{"compound": "cubic Pa1 Rb1 S3", "space_group": "Pm-3m", "system": "P replacing S, growth conditions giving the lowest defect formation energy", "method": "r2SCAN+rVV10 with HSE06 band edges", "formation energy with Fermi level at valence band top (charge +3) [eV]": 0.18, "formation energy with Fermi level at valence band top (charge +2) [eV]": 0.25, "formation energy with Fermi level at valence band top (charge +1) [eV]": 0.81, "formation energy with Fermi level at valence band top (charge 0) [eV]": 1.59, "formation energy with Fermi level at valence band top (charge -1) [eV]": 2.44}
{"compound": "monoclinic Na2 Pa1 S6 Sc2", "space_group": "C2/m", "method": "r2SCAN shifted to the HSE06 gap", "calculated onset above band gap [eV]": 0.05, "onset of direct absorption at 10 per μm [eV]": 1.87, "direct absorption at 589 nm [per μm]": 3.5, "efficiency of an ideal solar cell 0.5 μm thick by direct absorption [%]": 26.0}
{"compound": "theta-Al2O3", "system": "C replacing O, Wyckoff site 4i, x = 0.5, y = 0, z = 0.76", "method": "DFT-HSE06", "remark": "further charges may be stable", "transition level above valence band (0/-1) [eV]": 3.97, "transition level below conduction band (0/-1) [eV]": 2.61, "transition level above valence band (-1/-2) [eV]": 5.70, "transition level below conduction band (-1/-2) [eV]": 0.88}
{"compound": "MgAgAu2", "space_group": "I4/mmm", "method": "DFT-r2SCAN", "mean interband ε2 from 800 to 2500 nm": 16}
{"compound": "TiSi4C5", "space_group": "I-4", "system": "+3.6% biaxial strain in the (001) plane, other dimensions held", "method": "DFT-r2SCAN", "static permittivity": 13.5}
{"compound": "monoclinic Ca2 Lu1 O6 Sb1", "space_group": "C2/m", "method": "DFT-r2SCAN", "distance to the next valence band [eV]": 0.07}
{"compound": "beta-YF3", "system": "Ti replacing Y", "method": "DFT-HSE06", "remark": "further charges may be stable", "emission width at 300 K (electron capture at charge +1) [eV]": 0.88}
{"compound": "tetragonal Pt4 Rh1 Ta5", "space_group": "P4/mmm", "method": "DFT-PBEsol", "lowest optical phonon at the zone centre (negative if imaginary) [cm⁻¹]": 45.85}
{"compound": "antiperovskite Mn3RhN", "space_group": "Pm-3m", "method": "DFT-r2SCAN", "field gradient Vzz (Mn) [×10²¹ V/m²]": -5.03, "field gradient's asymmetry (Mn)": 0.03, "quadrupole coupling size (Mn) [MHz]": 40.2, "highest NQR line (Mn) [MHz]": 12.0, "field gradient Vzz (Rh) [×10²¹ V/m²]": 1.27, "field gradient's asymmetry (Rh)": 0.00}
{"compound": "tetragonal Be6 O8 Si1", "space_group": "P-42m", "method": "first-order quasi-harmonic phonons in HSE06 (with r2SCAN's k-mesh correction)", "volume at 300 K with vibrations by HSE06 [Å³ per atom]": 7.64, "share of the positive part of the expansion at 300 K that modes with a negative Grüneisen parameter cancel, by HSE06 [%]": 0.00}
{"compound": "trigonal At2 Gd2 Pb1", "space_group": "P-3m1", "method": "DFT-HSE06", "calculated least direct gap [eV]": 0.83}
{"compound": "NbV2Mn6", "space_group": "I4/mmm", "system": "double counting: fixed, bands: r2scan, kelvin: 600", "method": "r2SCAN+DMFT at 600 K with a fixed double counting", "magnetic ions' share of the states at the poorer edge of the gap by DMFT, taken as 0 if there is no gap or a wide band sets it [%]": 0.00}
{"compound": "tetragonal Ag1 Al1 Mg2 Se4", "space_group": "I-42m", "system": "at 300 kelvin", "method": "r2SCAN+rVV10", "lattice thermal conductivity [W/(m K)]": 2.6, "isotopically pure lattice thermal conductivity [W/(m K)]": 2.6, "lattice thermal conductivity in 100 nm grains [W/(m K)]": 1.5, "lattice thermal diffusivity [mm²/s]": 1.7, "isochoric heat capacity [MJ/(m³ K)]": 1.52, "heat capacity weighted anharmonic linewidth percent of frequency": 2.0}
{"compound": "Ta4Mo", "space_group": "R-3m", "system": "+2.25% uniaxial strain along [11-20], other dimensions held", "method": "DFT-r2SCAN", "density of states within about 0.2 eV of the Fermi level [states/eV per atom]": 1.045, "energy relative to the unstrained cell [meV/atom]": 8.195, "uniaxial stress, positive in tension [GPa]": 6.578}
{"compound": "monoclinic Ag2 Al2 S1 Se3", "space_group": "C2", "method": "DFT-r2SCAN", "specific heat at 300 K [J/(g K)]": 0.341}
{"compound": "tetragonal Nb5 S2", "space_group": "I4/mmm", "method": "r2SCAN+D4", "energy of formation [eV/atom]": -0.68}